DFT results

Q: What does DFT-LDA give for a 2D sheet of indium monotelluride (bilayer, one layer rotated by 180°, Te directly above In)?
A: The bilayer E$_{bind}$ per unit area is 0.168 J/m^2.